Crystal & Symmetry & Theory & Remark & Result \\
\hline
LiGaCl4 & P21/c & r2SCAN meta-GGA & - & cell volume 593.8 Å³; number of atoms in the cell 24 \\
Mo2SSeTe2 & P3m1, No. 156 & PBE+D3(BJ) & - & cell volume 126.6 Å³; number of formula units Z 1; volume per atom 21.10 Å³ \\
In$_2$Co$_2$Dy$_3$ & Cmmm & r2SCAN meta-GGA & - & cell volume 313.6 Å³; number of formula units Z 2; volume per atom 22.40 Å³ \\
RbLiTeI6 & P312 & DFT (PBEsol) & - & cell volume 396.6 Å³; number of formula units Z 1 \\
BaGe$_2$ & P-3m1 & rev-vdW-DF2 & - & cell volume 83.42 Å³; number of atoms in the cell 3 \\
MgEr2 & I4/mmm & MACE-MPA-0 (machine-learned potential) & - & cell volume 168.4 Å³; number of atoms in the cell 6; volume per atom 28.07 Å³ \\
NiSe2O5 & C2/c & r2SCAN+U+rVV10 & - & cell volume (Z = 4) 415.0 Å³ \\
Al$_2$CoRh & C2/m & DFT (PBEsol) & not the ground state & cell volume (8 atoms) 103.2 Å³ \\
stannite-type ZnCu$_2$GeTe$_4$ & - & DFT (PBEsol) & - & cell volume 425.5 Å³; number of atoms in the cell 16; volume per atom 26.59 Å³ \\
Sb$_3$SeI$_4$Cl$_3$ & P3m1 & r2SCAN+rVV10 & - & cell volume (11 atoms) 394.6 Å³; volume per atom 35.87 Å³ \\
Al$_3$Ru & P6$_3$/mmc & HSE06 hybrid DFT & - & cell volume (Z = 2) 120.9 Å³ \\
ZnCd$_4$S$_5$ & I-4m2 & SevenNet-0 (machine-learned potential) & - & cell volume 499.1 Å³; number of formula units Z 2; volume per atom 24.95 Å³ \\